Calculated properties

Formula	Symmetry	Case	Theory	Remark	Result
Zn7Cu2Mg3	R-3m	-	r²SCAN	-	real relative permittivity (n² − k²) at 633 nm -25; imaginary permittivity ε″ at 633 nm 25
NH4NaMnP2O7·3H2O	Cc	-	r2SCAN+U and HSE06	-	elastic tensor component C11 94.9 GPa; elastic tensor component C12 28.5 GPa; elastic tensor component C13 31.6 GPa; elastic tensor component C22 70.1 GPa; elastic tensor component C23 28.6 GPa; elastic tensor component C33 87.0 GPa
HfSe3(001) [P2_1/m]/BiVO4(010) [C2/c] junction	-	-	r2SCAN+rVV10	-	work of separation (WoS) 0.344 J/m²; shortest interatomic distance across the interface 3.11 Å; interface dipole (ID) -0.468 eV
cobalt aluminum oxide	Fd-3m	-	r2SCAN+U	-	band-gap shift per unit pressure -2.7 meV/GPa; computed ∂Eg/∂(ln V) 0.57 eV; computed derivative of the smallest direct gap with respect to ln V 0.51 eV; fractional change in magnetic moment per fractional change in volume 0.04; K 211 GPa
rhombohedral indium sesquioxide	-	indium-site magnesium (Mg_In)	HSE	further charges may be stable	charge-state transition level (0/-) referenced to the VBM 0.81 eV; charge-state transition level (0/-) under the CBM 1.92 eV
AlScY2O	P4/mmm	-	r²SCAN	-	imaginary dielectric function ε2 (interband only) at 0.5 eV 1.1; imaginary dielectric function ε2 (interband only) at 0.75 eV 4.8; imaginary dielectric function ε2 (interband only) at 1 eV 17; imaginary dielectric function ε2 (interband only) at 1.25 eV 22; imaginary dielectric function ε2 (interband only) at 1.5 eV 25; imaginary dielectric function ε2 (interband only) at 2 eV 27
LuGd7O12	I2_12_12_1	-	r²SCAN	-	rigidity modulus 60.2 GPa; Young's modulus 159 GPa; Poisson's ratio (μ) 0.32; D_calc 7.86 g/cm^3; K 144 GPa; universal anisotropy index A^U 0.12
defect chalcopyrite CdAl2Se4	I-4	holes	HSE06 + spin-orbit coupling	-	thermopower S with 1e+18 carriers/cm³ at 300 K 614 μV/K; thermopower S with 1e+19 carriers/cm³ at 300 K 418 μV/K; thermopower S with 1e+20 carriers/cm³ at 300 K 240 μV/K; thermopower S with 1e+21 carriers/cm³ at 300 K 98 μV/K